{"formula": "orthorhombic InWO4", "sg": "Cmmm, No. 65", "case": "uniaxial [010] strain of +1%", "xc": "DFT-r2SCAN", "longest W–X distance (X = first-shell neighbor) [Å]": 2.039, "average transverse strain [%]": -0.214}
{"formula": "BiIn2GaS6", "sg": "P21/m", "case": "In vacancy, site 2e at 0.24 0.25 0.78", "xc": "r2SCAN+rVV10 with HSE06 band edges", "(3+/1+) defect level above the top of the valence band [eV]": 0.33, "(3+/1+) defect level below the bottom of the conduction band [eV]": 2.38, "(1+/1−) defect level above the top of the valence band [eV]": 1.36, "(1+/1−) defect level below the bottom of the conduction band [eV]": 1.36, "(1−/3−) defect level above the top of the valence band [eV]": 1.37, "(1−/3−) defect level below the bottom of the conduction band [eV]": 1.35}
{"formula": "rhombohedral AgCuPd2", "sg": "R-3m, No. 166", "xc": "DFT-r2SCAN", "net spin moment [μB per atom]": 0.0}
{"formula": "Rb2KMnCl6", "sg": "P21/c", "xc": "r2SCAN+U+rVV10", "first-neighbor distance r(Mn–Cl) [Å]": 2.31, "first-neighbor distance r(K–Cl) [Å]": 2.93, "first-neighbor distance r(Rb–Cl) [Å]": 3.27}
{"formula": "tetragonal NiCa2SrBa", "sg": "P4/mmm, No. 123", "xc": "DFT-r2SCAN", "C11 [GPa]": 34.0, "C12 [GPa]": 13.9, "C13 [GPa]": 13.9, "C33 [GPa]": 33.4, "C44 [GPa]": 11.8, "C66 [GPa]": 13.5}
{"formula": "rhombohedral SnCd3Br8", "sg": "R-3m, No. 166", "xc": "r2SCAN+rVV10", "E_exf [meV/Å^2]": 11.9, "exfoliation energy [meV per atom]": 57, "exfoliation energy relative to a lower-energy bulk stacking [meV/Å^2]": 12.1}
{"formula": "Ni5Ti", "case": "(010) film, ca. 10 Å thick", "xc": "DFT-PBEsol", "WF [eV]": 4.7}
{"formula": "tetragonal Pd4ZrMg3", "sg": "P4/mmm, No. 123", "xc": "DFT-r2SCAN", "bandwidth of hyperbolic dispersion [eV]": 0.00, "mean imaginary part of the interband dielectric function from 800 to 2500 nm": 41}
{"formula": "Si3C2Ge", "sg": "Cm", "xc": "SevenNet-l3i5 (machine-learned potential)", "θ_D^el [K]": 532.4}
{"formula": "Bi4SeS5", "sg": "C2/m", "case": "holes", "xc": "r2SCAN with spin–orbit coupling", "remark": "The undoped crystal's own electrons and holes change the coefficient by 10 μV/K or more up to 10¹⁸ per cm³ at 300 K, up to 10²⁰ at 600 K and up to 10²⁰ at 900 K, and the second set's often at heavier doping and lower temperature too. Those values, of which some even have their sign reversed, hang on the gap, and on giving electrons and holes the same relaxation time. r2SCAN usually makes a gap too narrow. HSE06 gives these bands a gap of 0.44 eV", "thermopower S with 1e+18 carriers/cm³ at 900 K [μV/K]": -162, "thermopower S with 1e+19 carriers/cm³ at 900 K [μV/K]": -152, "thermopower S with 1e+21 carriers/cm³ at 900 K [μV/K]": 188}
{"formula": "tetragonal AlPd6V", "sg": "P4/mmm, No. 123", "xc": "DFT-r2SCAN", "maximum local moment m_max [Bohr magnetons]": 1.59, "magnetization [T]": 0.00, "magnitude of the spin polarisation of the Fermi-level density of states [%]": 0.00, "min(E_non-FM) − E_FM [meV per magnetic atom]": -30}
{"formula": "tetragonal GaRe2Ta", "sg": "P4/mmm, No. 123", "xc": "DFT-PBEsol", "formation enthalpy [eV per atom]": 0.0}
{"formula": "tetragonal SnGe7C2", "sg": "I-4m2, No. 119", "xc": "DFT (LDA)", "electronic density of states near the Fermi level (within about 0.4 eV) [states/eV per atom]": 0.232}
{"formula": "SeO2(100)/SrCO3(100) junction", "xc": "r2SCAN+rVV10", "interface separation energy [J/m²]": 0.67, "shortest film–substrate distance [Å]": 2.49, "interfacial dipole energy [eV]": 0.72}
{"formula": "tetragonal Au2Ti", "sg": "I4/mmm, No. 139", "xc": "DFT-PBEsol", "formation enthalpy [eV per atom]": -0.5}
{"formula": "Ra2Ca2Bi2O", "sg": "I4/mmm", "xc": "r2SCAN+rVV10", "formation enthalpy [eV per atom]": -1.7}